First-principles data

Cu2Ga2Ni2Pt in C2/m by r²SCAN => Ni 3d projected DOS at the Fermi level (states/eV per Ni atom) 0.78, Pt 5d projected DOS at the Fermi level (states/eV per Pt atom) 0.22, Cu 3d projected DOS at the Fermi level (states/eV per Cu atom) 0.13, Ga 4s projected DOS at the Fermi level (states/eV per Ga atom) 0.077, Ga 4p projected DOS at the Fermi level (states/eV per Ga atom) 0.32
Ni2Si in P-62m by r²SCAN => Ni 3d projected DOS at the Fermi level (states/eV per Ni atom) 0.31, Si 3p projected DOS at the Fermi level (states/eV per Si atom) 0.18
La3OSi2 in C2/c by r²SCAN => La 5d projected DOS at the Fermi level (states/eV per La atom) 0.78, La 4f projected DOS at the Fermi level (states/eV per La atom) 0.082, Si 3p projected DOS at the Fermi level (states/eV per Si atom) 0.18, O 2p projected DOS at the Fermi level (states/eV per O atom) 0.041
Cu7Sr2 in R-3m by r²SCAN => Sr 4d projected DOS at the Fermi level (states/eV per Sr atom) 0.69, Cu 3d projected DOS at the Fermi level (states/eV per Cu atom) 0.097
Sc8PdIn3 in P63mc by r²SCAN => Sc 3d projected DOS at the Fermi level (states/eV per Sc atom) 0.59, Pd 4d projected DOS at the Fermi level (states/eV per Pd atom) 0.10, In 5s projected DOS at the Fermi level (states/eV per In atom) 0.005, In 5p projected DOS at the Fermi level (states/eV per In atom) 0.14
Ge2LaNi4 in I4/mcm by r²SCAN => La 5d projected DOS at the Fermi level (states/eV per La atom) 0.56, La 4f projected DOS at the Fermi level (states/eV per La atom) 0.056, Ni 3d projected DOS at the Fermi level (states/eV per Ni atom) 0.55, Ge 4s projected DOS at the Fermi level (states/eV per Ge atom) 0.033, Ge 4p projected DOS at the Fermi level (states/eV per Ge atom) 0.35
La5PS4 in I4/mmm by r2SCAN+rVV10 => La 5d projected DOS at the Fermi level (states/eV per La atom) 0.66, La 4f projected DOS at the Fermi level (states/eV per La atom) 0.15, P 3p projected DOS at the Fermi level (states/eV per P atom) 0.075, S 3p projected DOS at the Fermi level (states/eV per S atom) 0.057
MnPd3Te8 in C2/m by r2SCAN+rVV10 => Mn 3d projected DOS at the Fermi level (states/eV per Mn atom) 0.42, Pd 4d projected DOS at the Fermi level (states/eV per Pd atom) 0.32, Te 5s projected DOS at the Fermi level (states/eV per Te atom) 0.030, Te 5p projected DOS at the Fermi level (states/eV per Te atom) 0.49
CuLa3Zn2 in P4/mmm by r²SCAN => La 5d projected DOS at the Fermi level (states/eV per La atom) 1.43, La 4f projected DOS at the Fermi level (states/eV per La atom) 0.12, Cu 3d projected DOS at the Fermi level (states/eV per Cu atom) 0.19, Zn 3d projected DOS at the Fermi level (states/eV per Zn atom) 0.021
As4HfLa2Rh3 in P-4m2 by r²SCAN => La 5d projected DOS at the Fermi level (states/eV per La atom) 0.25, La 4f projected DOS at the Fermi level (states/eV per La atom) 0.047, Hf 5d projected DOS at the Fermi level (states/eV per Hf atom) 0.40, Rh 4d projected DOS at the Fermi level (states/eV per Rh atom) 0.36, As 4s projected DOS at the Fermi level (states/eV per As atom) 0.031, As 4p projected DOS at the Fermi level (states/eV per As atom) 0.13
TeZr3 in P4_2/n by r²SCAN => Zr 4d projected DOS at the Fermi level (states/eV per Zr atom) 0.86, Te 5s projected DOS at the Fermi level (states/eV per Te atom) 0.011, Te 5p projected DOS at the Fermi level (states/eV per Te atom) 0.052
CaSb2 in Cmcm by r2SCAN+rVV10 => Ca 3d projected DOS at the Fermi level (states/eV per Ca atom) 0.11, Sb 5s projected DOS at the Fermi level (states/eV per Sb atom) 0.020, Sb 5p projected DOS at the Fermi level (states/eV per Sb atom) 0.25
In9Mg2Sn in P4/mmm by r²SCAN => In 5s projected DOS at the Fermi level (states/eV per In atom) 0.12, In 5p projected DOS at the Fermi level (states/eV per In atom) 0.28, Sn 5s projected DOS at the Fermi level (states/eV per Sn atom) 0.080, Sn 5p projected DOS at the Fermi level (states/eV per Sn atom) 0.35
Au6Ba12Rh in R-3 by r²SCAN => Ba 5d projected DOS at the Fermi level (states/eV per Ba atom) 0.69, Rh 4d projected DOS at the Fermi level (states/eV per Rh atom) 0.063, Au 5d projected DOS at the Fermi level (states/eV per Au atom) 0.020
Ba2GaIn4Zn3 in P-4m2 by r²SCAN => Ba 5d projected DOS at the Fermi level (states/eV per Ba atom) 0.44, Zn 3d projected DOS at the Fermi level (states/eV per Zn atom) 0.009, In 5s projected DOS at the Fermi level (states/eV per In atom) 0.040, In 5p projected DOS at the Fermi level (states/eV per In atom) 0.43, Ga 4s projected DOS at the Fermi level (states/eV per Ga atom) 0.034, Ga 4p projected DOS at the Fermi level (states/eV per Ga atom) 0.22
BaAg2GeTe4 in I222 by r2SCAN+rVV10 => Ag 4d projected DOS at the Fermi level (states/eV per Ag atom) 0.019, Ba 5d projected DOS at the Fermi level (states/eV per Ba atom) 0.027, Ge 4s projected DOS at the Fermi level (states/eV per Ge atom) 0.045, Ge 4p projected DOS at the Fermi level (states/eV per Ge atom) 0.006, Te 5s projected DOS at the Fermi level (states/eV per Te atom) 0.001, Te 5p projected DOS at the Fermi level (states/eV per Te atom) 0.055
Co9HfNb2 in R-3m by r²SCAN => Hf 5d projected DOS at the Fermi level (states/eV per Hf atom) 0.68, Nb 4d projected DOS at the Fermi level (states/eV per Nb atom) 1.00, Co 3d projected DOS at the Fermi level (states/eV per Co atom) 1.04
S3Sc6Se2Si in C2/m by r²SCAN => Sc 3d projected DOS at the Fermi level (states/eV per Sc atom) 0.74, Si 3p projected DOS at the Fermi level (states/eV per Si atom) 0.080, Se 4p projected DOS at the Fermi level (states/eV per Se atom) 0.067, S 3p projected DOS at the Fermi level (states/eV per S atom) 0.045
Ge3Pd5Sr2 in Ibam by r²SCAN => Sr 4d projected DOS at the Fermi level (states/eV per Sr atom) 0.37, Pd 4d projected DOS at the Fermi level (states/eV per Pd atom) 0.28, Ge 4s projected DOS at the Fermi level (states/eV per Ge atom) 0.067, Ge 4p projected DOS at the Fermi level (states/eV per Ge atom) 0.59
Os3W in P6_3/mmc by r²SCAN => W 5d projected DOS at the Fermi level (states/eV per W atom) 0.42, Os 5d projected DOS at the Fermi level (states/eV per Os atom) 0.81
AuIr2Sc3 in P4/mmm by r²SCAN => Sc 3d projected DOS at the Fermi level (states/eV per Sc atom) 0.34, Ir 5d projected DOS at the Fermi level (states/eV per Ir atom) 0.16, Au 5d projected DOS at the Fermi level (states/eV per Au atom) 0.089
Fe2NiAl in Immm by r²SCAN => Fe 3d projected DOS at the Fermi level (states/eV per Fe atom) 0.50, Ni 3d projected DOS at the Fermi level (states/eV per Ni atom) 0.57, Al 3p projected DOS at the Fermi level (states/eV per Al atom) 0.23
AsCNbTi in P6_3mc by r²SCAN => Ti 3d projected DOS at the Fermi level (states/eV per Ti atom) 0.34, Nb 4d projected DOS at the Fermi level (states/eV per Nb atom) 0.36, C 2p projected DOS at the Fermi level (states/eV per C atom) 0.035, As 4s projected DOS at the Fermi level (states/eV per As atom) 0.009, As 4p projected DOS at the Fermi level (states/eV per As atom) 0.057
LaPd3Sn2 in C2/m by r²SCAN => La 5d projected DOS at the Fermi level (states/eV per La atom) 0.67, La 4f projected DOS at the Fermi level (states/eV per La atom) 0.087, Pd 4d projected DOS at the Fermi level (states/eV per Pd atom) 0.27, Sn 5s projected DOS at the Fermi level (states/eV per Sn atom) 0.037, Sn 5p projected DOS at the Fermi level (states/eV per Sn atom) 0.52